Computed values

According to DFT-r2SCAN, Y2Co2Zn3 (C2/m) has an average Y Bader charge of 1.56 e, an average Co Bader charge of -0.93 e and an average Zn Bader charge of -0.42 e.